Calculated properties

orthorhombic platinum silicide by MACE-MPA-0 (machine-learned potential) → unit cell volume 121.4 Å³, number of formula units Z 4
W2CrCN2 (space group Amm2) by PET-OMat-S (machine-learned potential) → cell volume V (12 atoms) 116.3 Å³
IrPdGe (space group P63mc) by r2SCAN+D3(BJ)-ATM → unit cell volume (6 atoms) 90.69 Å³, volume per atom 15.11 Å³
Pt3Ca2Ge5 (space group Cmc21) by r2SCAN → unit cell volume (Z = 4) 732.8 Å³
Ga3AlAg6Ca2 (space group P-6m2) by PET-OMat-S (machine-learned potential) → unit-cell volume 245.2 Å³, number of atoms in the cell 12, volume per atom 20.43 Å³
In2Sc2YN5 (space group R3m) by PBEsol → unit cell volume (hexagonal axes, 30 atoms) 369.2 Å³
CuPt2Ni (space group I4/mmm) by r2SCAN → volume of the conventional unit cell 106.4 Å³, number of formula units Z 2
Dy2Rh3Sn5 (space group Cmc21) by r2SCAN → conventional cell volume 836.4 Å³, number of formula units Z 4
ScNbO4 (scandium niobate) (space group I41/a) by MACE-MPA-0 (machine-learned potential) → unit cell volume (Z = 4) 272.9 Å³, volume per atom 11.37 Å³
CrNd3BeS7 (space group P63) by PBE → volume of the conventional unit cell 514.3 Å³, number of formula units Z 2, volume per atom 21.43 Å³
RhBaGe3 (space group I4mm) by PBEsol → cell volume (10 atoms) 206.4 Å³
BeNb48Si15 (space group P1) by r2SCAN → unit cell volume (64 atoms) 1085 Å³, volume per atom 16.95 Å³
W3ZrN6 (space group P63/mcm) by r2SCAN → conventional cell volume 238.0 Å³, number of atoms in the cell 20
Cd3MgTe4 (space group Pmm2) by HSE06 → unit cell volume 279.2 Å³, number of formula units Z 1
SnSiO4 (space group C2221) by SevenNet-l3i5 (machine-learned potential) → unit cell volume 420.0 Å³, number of formula units Z 4, volume per atom 17.50 Å³
RuMg7Li8Rb8O16 (space group Cm) by HSEsol → unit cell volume 1097 Å³, number of formula units Z 2
SnTa3S6 (space group P6322) by r2SCAN+rVV10 → cell volume V (20 atoms) 416.4 Å³
TaNiF6 (space group Fm-3m) by PBEsol (remark: doubtful) → unit-cell volume (Z = 4) 525.5 Å³, volume per atom 16.42 Å³
Rb2Cs2OAt2 (space group I4/mmm) by PBE0 → unit cell volume (Z = 2) 643.7 Å³
Al12Nb3Sc (space group P4mm) by MACE-MPA-0 (machine-learned potential) → unit cell volume 255.8 Å³, number of formula units Z 1
Ta2Co3Al (space group Cmmm) by EAM (force field) → unit cell volume (Z = 2) 168.3 Å³
LaYSiGeO7 (space group P1) by PBEsol → unit-cell volume (Z = 1) 155.5 Å³, volume per atom 14.14 Å³
Tc3Ge (space group C2/m) by r2SCAN → unit cell volume (16 atoms) 223.8 Å³
In2CdCu2S5 (space group Cm) by HSE06 → volume of the conventional unit cell (20 atoms) 446.4 Å³